Computed values

Within r2SCAN, AlLuMgO$_{4}$ (No. 160) is found to have a volume of the unit cell (hexagonal axes, Z = 3) of 240.6 Å³.
Within PBEsol, Sr$_{3}$As$_{2}$ (No. 164) is found to have a unit cell volume (5 atoms) of 157.8 Å³ and a volume per atom of 31.56 Å³.
Within PET-OMat-S (machine-learned potential), Pb$_{2}$Si$_{3}$C$_{5}$ (No. 5) is found to have a volume of the unit cell of 264.2 Å³ and a number of formula units Z of 2.
Within r2SCAN, Sn$_{7}$Nb$_{10}$ (No. 162) is found to have a cell volume V of 333.7 Å³ and a number of formula units Z of 1.
Within PBEsol, SnRh (No. 194) is found to have a cell volume V (Z = 2) of 75.04 Å³.
Within PBEsol, GaAl2BSb4 (P3m1) is found to have a unit cell volume (8 atoms) of 208.7 Å³.
CuYPbS$_{3}$ (No. 62) was studied in r2SCAN, where its conventional cell volume (24 atoms) equals 522.7 Å³.
BiKTeO$_{6}$ (No. 149) was studied in r2SCAN, where its unit cell volume equals 150.6 Å³ and its number of atoms in the cell equals 9.